First-principles data

- TaMn (space group Pm-3m): r2SCAN total magnetic moment per formula unit 0.00 μB
- NiRhPt (space group #8): r2SCAN magnetic moment per formula unit 2.02 μB
- Y2Mg2Ru (space group #139): r2SCAN+rVV10 magnetic moment per formula unit 0.00 μB
- NaSr2Hf4Zn12 (space group #160): r2SCAN+rVV10 magnetic moment 0.00 μB/formula unit
- SrRu2HfO6 (space group #225): PBEsol (remark: another spin order may be lower) magnetic moment per formula unit 1.68 μB
- Li2CuSb (space group #63): r2SCAN net moment 0.00 μB/formula unit
- Cu3AsP (space group #107): r2SCAN+rVV10 net magnetic moment 0.00 μB per formula unit
- NbRu3C (space group #221): r2SCAN magnetic moment per formula unit 0.00 μB
- KNaNi2Rh2AlSi3 (space group P4mm): r2SCAN+rVV10 magnetic moment 0.00 μB/formula unit
- K3La4InSe8 (space group #166): r2SCAN+rVV10 total magnetic moment per formula unit 0.00 μB
- LaPaF8 (space group #89): r2SCAN net moment per formula unit 0.00 μB
- PtCOI2 (space group P-1): r2SCAN+rVV10 total spin moment 0.00 μB per formula unit
- ZnTiSn (space group #194): RPBE (remark: another spin order may be lower) magnetic moment 0.90 μB/formula unit
- MnNiGeO4 (space group #74): PBE+U net magnetic moment 0.00 μB per formula unit
- CdI2-type vanadium ditelluride: LDA (VWN) net magnetic moment 0.00 μB per formula unit
- orthorhombic europium(III) fluoride: rVV10 total spin moment 6.0 μB per formula unit
- Sr6NiZnSn (space group #71): r2SCAN magnetic moment 0.00 μB/formula unit
- Co4AlS8 (space group #216): r2SCAN total spin moment per formula unit 0.99 μB
- Mg32GeSi15 (space group Im-3m): r2SCANh total magnetic moment per formula unit 0.00 μB
- P2NHBr6 (space group #1): r2SCAN+D3 magnetic moment per formula unit 0.00 μB
- Ba2SrCr2O7 (space group #139): PBE+U (remark: another spin order may be lower) total spin moment per formula unit 4.00 μB
- Fe6GaSi (space group #187): LDA (remark: another spin order may be lower) magnetic moment 10.06 μB/formula unit
- BaFe2ZrO6 (space group #146): LDA (VWN)+U net moment 0.00 μB/formula unit
- EuRuIrGe2 (space group #22): HSE06 (remark: another spin order may be lower) magnetic moment 7.02 μB/formula unit